Simulation summary

According to PET-OMAD-S (machine-learned potential), ZrNb2MoC4 (R-3m) has a volume of the conventional unit cell (hexagonal axes, 24 atoms) of 268.1 Å³ and a volume per atom of 11.17 Å³.